Calculations on monoclinic B₄Si₄Ge₄As₃P [P2] with DFT-PBEsol yield a unit cell volume of 266.5 Å³, a number of atoms in the cell of 16 and a volume per atom of 16.66 Å³.

Calculations on Ca2SnO4 [Pbam] with r2SCAN+rVV10 yield a unit cell volume of 180.5 Å³, a number of formula units Z of 2 and a volume per atom of 12.89 Å³.

With DFT-HSE06, we obtain for monoclinic Y₂Ag₂Se₃S [Cm] a unit cell volume (16 atoms) of 408.9 Å³.

Calculations on orthorhombic Zn₇S₃Te₂Se₂ [Imm2] with DFT-PBEsol yield a unit cell volume (Z = 2) of 627.7 Å³.

Calculations on triclinic C₁₅H₁₀O₂ [P-1] with optB86b-vdW yield a unit cell volume (54 atoms) of 494.2 Å³ and a volume per atom of 9.153 Å³.

Calculations on OsSe2 [Pa-3] with DFT-r2SCAN yield a unit cell volume of 213.4 Å³, a number of formula units Z of 4 and a volume per atom of 17.78 Å³.

With r2SCAN+D3(BJ), we obtain for monoclinic C₉H₄BrN₃S₂ [P2₁/c] a unit cell volume of 984.4 Å³ and a number of formula units Z of 4.

With PBE+D3(BJ), we obtain for MoSSe [Imm2] a unit cell volume (24 atoms) of 444.4 Å³.